Crystal & Symmetry & Method & Result \\
\hline
LaYInGe & Amm2 & MACE-MPA-0 (machine-learned potential) & unit-cell volume 222.8 Å³; number of atoms in the cell 8; volume per atom 27.85 Å³ \\
AlInO3 & P63/mmc & GGA-PBE & unit cell volume (10 atoms) 112.4 Å³ \\